| Crystal | Symmetry | Case | Functional | Remark | Result |
|---|---|---|---|---|---|
| Pb2O3 | P2_1/c | point defect H_i, in equilibrium with the phases into which the crystal would decompose | r2SCAN with HSE06 band edges | further charges may be stable | defect formation energy at the valence band maximum (q = +1) -0.55 eV; defect formation energy at the valence band maximum (q = -1) 2.66 eV |
| Ca2B6O11 | P2_1/c | point defect O_i, in the growth that favours it most | r2SCAN with HSE06 band edges | further charges may be stable | defect formation energy at the valence band maximum (q = 0) 2.67 eV; defect formation energy at the valence band maximum (q = -1) 5.15 eV; defect formation energy at the valence band maximum (q = -2) 8.74 eV |
| β-SnSe | - | point defect v_Se, in the growth that favours it most | r2SCAN+rVV10 with HSE06 band edges | further charges may be stable; By its imaginary polar vibration the perfect crystal would distort at 0 K, and these numbers are for the undistorted form | defect formation energy at the valence band maximum (q = +1) 1.23 eV; defect formation energy at the valence band maximum (q = 0) 1.26 eV |
| Ba2Mg(BO3)2 | R-3m | point defect Mg_Ba, in the growth that favours it most | r2SCAN with HSE06 band edges | - | defect formation energy at the valence band maximum (q = -1) 6.44 eV; defect formation energy at the valence band maximum (q = -2) 11.99 eV |
| GaAl3N4 | Pmn2_1 | point defect v_Ga, in the growth that favours it most | r2SCAN with HSE06 band edges | - | defect formation energy at the valence band maximum (q = +3) 5.67 eV; defect formation energy at the valence band maximum (q = -2) 11.53 eV; defect formation energy at the valence band maximum (q = -3) 14.73 eV |
| Cu2HfTe2Se | C2/m | point defect Nb_Hf, in the growth that favours it most | r2SCAN with HSE06 band edges | - | defect formation energy at the valence band maximum (q = +1) 0.98 eV; defect formation energy at the valence band maximum (q = 0) 1.22 eV; defect formation energy at the valence band maximum (q = -1) 2.07 eV; defect formation energy at the valence band maximum (q = -2) 3.30 eV |
| ZnSiAsP | I2_12_12_1 | point defect v_Si, in the growth that favours it most | r2SCAN with HSE06 band edges | further charges may be stable | defect formation energy at the valence band maximum (q = -4) 8.45 eV |
| Sr2GaNbO6 | I4/m | point defect v_Sr, in the growth that favours it most | r2SCAN with HSE06 band edges | further charges may be stable | defect formation energy at the valence band maximum (q = +2) 2.88 eV; defect formation energy at the valence band maximum (q = 0) 4.11 eV; defect formation energy at the valence band maximum (q = -1) 4.62 eV; defect formation energy at the valence band maximum (q = -2) 5.44 eV |
| O1-NiO2 | P-3m1 | point defect Cu_i, in equilibrium with the phases into which the crystal would decompose | r2SCAN+rVV10 with HSE06 band edges | further charges may be stable | defect formation energy at the valence band maximum (q = +2) -2.28 eV |
| Sr2SnS4 | Ama2 | point defect Sn_S, site 8c at 0.05 0.27 0.16, in the growth that favours it most | r2SCAN+rVV10 with HSE06 band edges | - | defect formation energy at the valence band maximum (q = +4) -1.57 eV; defect formation energy at the valence band maximum (q = +3) -1.79 eV; defect formation energy at the valence band maximum (q = +2) -1.22 eV; defect formation energy at the valence band maximum (q = +1) 1.07 eV; defect formation energy at the valence band maximum (q = 0) 3.09 eV; defect formation energy at the valence band maximum (q = -1) 5.59 eV |
| I-Cu2WS4 | I-42m | S vacancy, in the growth that favours it most | r2SCAN+rVV10 with HSE06 band edges | - | defect formation energy at the valence band maximum (q = +1) 2.61 eV; defect formation energy at the valence band maximum (q = 0) 3.01 eV; defect formation energy at the valence band maximum (q = -1) 5.29 eV; defect formation energy at the valence band maximum (q = -2) 8.53 eV |
| Cu2InAlSe4 | I-4 | Al vacancy, in the growth that favours it most | r2SCAN with HSE06 band edges | - | defect formation energy at the valence band maximum (q = -3) 4.28 eV |
| MgMoTeO6 | P21212 | Li on Mg's site, in the growth that favours it most | r2SCAN+rVV10 with HSE06 band edges | further charges may be stable | defect formation energy at the valence band maximum (q = -1) 2.56 eV |
| La2NBr2F | Ibam | interstitial H, in the growth that favours it most | r2SCAN with HSE06 band edges | - | defect formation energy at the valence band maximum (q = +1) -1.15 eV; defect formation energy at the valence band maximum (q = -1) 4.46 eV |
| calcium-ferrite-type CaCo2O4 | - | point defect N_O, site 4c at 0.08 0.25 0.57, in the growth that favours it most | r2SCAN with HSE06 band edges | - | defect formation energy at the valence band maximum (q = -1) 4.93 eV |
| BaGe2O5 | Cmce | point defect C_O, site 8f at 0 0.17 0.4, in the growth that favours it most | r2SCAN with HSE06 band edges | - | defect formation energy at the valence band maximum (q = +2) -0.06 eV |
| BaSrCu2Se2F2 | P4mm | point defect H_i, in the growth that favours it most | r2SCAN with HSE06 band edges | - | defect formation energy at the valence band maximum (q = +1) 1.23 eV; defect formation energy at the valence band maximum (q = -1) 3.52 eV |
| SrLaSbTe | R3m | point defect Te_Sb, in the growth that favours it most | r2SCAN+rVV10 with HSE06 band edges | - | defect formation energy at the valence band maximum (q = +1) -0.83 eV; defect formation energy at the valence band maximum (q = 0) 0.06 eV |
| MgB7 | Imma | Mg vacancy, site 4e at 0 0.25 0.63, in the growth that favours it most | r2SCAN with HSE06 band edges | - | defect formation energy at the valence band maximum (q = 0) 1.20 eV; defect formation energy at the valence band maximum (q = -1) 1.90 eV; defect formation energy at the valence band maximum (q = -2) 2.97 eV |
| Rb4Mg3H10 | Cmce | point defect Er_Mg, site 8f at 0 0.12 0.84, in equilibrium with the phases into which the crystal would decompose | r2SCAN with HSE06 band edges | - | defect formation energy at the valence band maximum (q = +1) -1.24 eV; defect formation energy at the valence band maximum (q = 0) 1.75 eV; defect formation energy at the valence band maximum (q = -1) 5.89 eV; defect formation energy at the valence band maximum (q = -2) 10.60 eV; defect formation energy at the valence band maximum (q = -3) 15.69 eV |
| Ag2MgSiSe3S | Cm | Mg vacancy, in the growth that favours it most | r2SCAN with HSE06 band edges | further charges may be stable | defect formation energy at the valence band maximum (q = +2) 1.65 eV; defect formation energy at the valence band maximum (q = 0) 1.43 eV; defect formation energy at the valence band maximum (q = -2) 2.34 eV |
| Pr5Si2O8(SeO3)3F | P-1 | Si vacancy, site 2i at 0.12 0.72 0.38, in the growth that favours it most | r2SCAN with HSE06 band edges | - | defect formation energy at the valence band maximum (q = +3) -0.84 eV; defect formation energy at the valence band maximum (q = +2) 0.56 eV; defect formation energy at the valence band maximum (q = +1) 3.15 eV; defect formation energy at the valence band maximum (q = 0) 4.53 eV; defect formation energy at the valence band maximum (q = -1) 7.07 eV; defect formation energy at the valence band maximum (q = -2) 9.01 eV |
| Hf7ZrO16 | P1 | point defect H_i, in the growth that favours it most | r2SCAN with HSE06 band edges | - | defect formation energy at the valence band maximum (q = +1) -1.78 eV; defect formation energy at the valence band maximum (q = -1) 5.96 eV |
| AuPS4 | P-1 | point defect Se_S, site 2i at 0.33 0.97 0.83, in the growth that favours it most | r2SCAN+rVV10 with HSE06 band edges | - | defect formation energy at the valence band maximum (q = 0) 0.05 eV |